crystal & symmetry & theory & result \\
\hline
rhombohedral CsRb2Np3O12 & R-3m, No. 166 & r2SCAN & E_above_hull 53 meV per atom; cohesive energy (E_coh) 5.33 eV atom⁻¹; volumetric mass density 5.87 g/cm^3; formation energy with SOC -2.641 eV atom⁻¹ \\
rhombohedral Ta7Fe6 & R-3m, No. 166 & r2SCAN & average linear thermal expansivity at T = 300 K 6.1 10⁻⁶/K; average linear thermal expansion coefficient between 300 and 1000 K 6.3 10⁻⁶/K; mean linear CTE at 300 K (full QHA) 6.2 10⁻⁶/K; mode-averaged Grüneisen parameter ⟨γ⟩ at T = 300 K 1.35; rate of pressure rise with temperature at constant volume at 300 K 3.6 MPa/K; ΔV_ZP/V_static 0.25 % of volume \\